{"compound": "tetragonal Nb2Ni2In", "space_group": "P4/mbm, No. 127", "method": "MACE-MPA-0 (machine-learned potential)", "lowest optical-branch frequency at the BZ center (negative for an imaginary mode) [1/cm]": 90.68}
{"compound": "tetragonal HgBeTe2", "space_group": "I-42d, No. 122", "system": "vanadium at the Hg position, in the growth environment that most promotes this defect", "method": "r²SCAN+rVV10 with HSE06 band edges", "remark": "further charges may be stable", "formation energy at the VBM for charge state +1 [eV]": 0.53, "formation energy at the VBM for charge state 0 [eV]": 1.09, "formation energy at the VBM for charge state -1 [eV]": 2.87, "formation energy at the VBM for charge state -2 [eV]": 5.20}
{"compound": "monoclinic ZrPdSi", "space_group": "P21/m, No. 11", "method": "DFT (r2SCAN)", "number of electrons in occupied 4d states per Zr atom": 3.1, "zirconium 4d band centre (filled states only, Fermi level at zero) [eV]": -2.59, "number of electrons in occupied 4d states per Pd atom": 9.2, "palladium 4d band centre (filled states only, Fermi level at zero) [eV]": -4.16, "number of electrons in occupied 3p states per Si atom": 3.1, "silicon 3p band centre (filled states only, Fermi level at zero) [eV]": -3.47}
{"compound": "monoclinic TiRh2P12", "space_group": "C2/c, No. 15", "method": "hybrid DFT (HSE06)", "calculated energy band gap [eV]": 0.0}
{"compound": "hexagonal Sr2Mg6Sn3", "space_group": "P-62m, No. 189", "method": "DFT (r2SCAN)", "strontium electric field gradient (V_zz) [×10²¹ V/m²]": -0.95, "asymmetry parameter of the electric field gradient at Sr": 0.00, "abs(C_Q) for Sr [MHz]": 7.02, "highest ν_NQR(Sr) [MHz]": 1.17, "tin electric field gradient (V_zz) [×10²¹ V/m²]": -5.99, "asymmetry parameter of the electric field gradient at Sn": 0.80}
{"compound": "BaSrAu4", "space_group": "P6/mmm", "method": "DFT (r2SCAN)", "ρλ product along the least favorable axis [×10⁻¹⁶ Ω m²]": 40.5}
{"compound": "triclinic C27H33N3O5", "space_group": "P1, No. 1", "method": "r²SCAN+rVV10 shifted to the HSE06 gap", "photon energy hν at the 1 per micron onset of direct absorption [eV]": 3.83, "calculated absorption onset relative to the band gap [eV]": 0.00, "photon energy hν at the 10 per micron onset of direct absorption [eV]": 3.83, "optical absorption coefficient for vertical transitions at a wavelength of 589 nm [per μm]": 0.00, "ideal PCE at 0.5 μm absorber thickness (direct transitions only) [%]": 0.2}
{"compound": "tetragonal CaPt4In6", "space_group": "I-42m, No. 121", "method": "DFT (r2SCAN)", "volume-normalized absorption cross section of a small nanosphere in water (400–700 nm) [μm²/μm³]": 9.3, "volume-normalized absorption cross section of a small nanosphere in water (700–1350 nm) [μm²/μm³]": 4.0}
{"compound": "crystalline NbZrN2 on amorphous ZrO2 with 4.5 O/nm² between them", "method": "DFT (r2SCAN)", "remark": "a learned potential made the glass; this method failed its lab check", "eWF [eV]": 4.273}
{"compound": "Fm-3m CdO(100) on F-43m AlP(100)", "method": "r²SCAN+rVV10", "work of separation [J/m²]": 2.11, "shortest nearest-neighbor distance across the interface [Å]": 1.75, "dipole-induced potential shift at the interface [eV]": -1.30}
{"compound": "monoclinic CuMg9O10", "space_group": "C2/m, No. 12", "system": "(30-1) facet, outermost layer CuMg9O10, subsurface CuMg9O10", "method": "DFT (r2SCAN)", "calculated surface gap [eV]": 0.23}
{"compound": "BaSr(SO3)2", "space_group": "C2/c", "method": "DFT (r2SCAN)", "mean atoms-in-molecules (AIM) basin volume for Ba [Å3]": 24.7, "mean atoms-in-molecules (AIM) basin volume for Sr [Å3]": 16.8, "mean atoms-in-molecules (AIM) basin volume for S [Å3]": 11.7, "mean atoms-in-molecules (AIM) basin volume for O [Å3]": 15.7}
{"compound": "orthorhombic Ti5Te", "space_group": "Cmmm, No. 65", "system": "(110) facet, outermost layer a half-occupied layer of Te, subsurface Ti", "method": "DFT (r2SCAN)", "E_vac − E_F [eV]": 3.7}
{"compound": "orthorhombic Ba3Mg4Ga4", "space_group": "Immm, No. 71", "method": "DFT (r2SCAN)", "magnesium electric field gradient (V_zz) [×10²¹ V/m²]": -0.37, "asymmetry parameter of the electric field gradient at Mg": 0.24, "abs(C_Q) for Mg [MHz]": 1.80, "highest ν_NQR(Mg) [MHz]": 0.535}
{"compound": "K2ThF6", "space_group": "P-62m", "system": "at 300 K", "method": "DFT (r2SCAN)", "phonon frequency at 50% of cumulative κ_lat (grain size 100 nm) [1/cm]": 55, "phonon frequency at 90% of cumulative κ_lat (grain size 100 nm) [1/cm]": 275}
{"compound": "monoclinic K3TlNp2S6", "space_group": "C2/m, No. 12", "method": "r²SCAN+rVV10", "hole mass parallel to the c-axis [mₑ]": 1.1, "effective mass of holes in the b direction [mₑ]": 1.9, "m_h* normal to the bc plane [mₑ]": 36}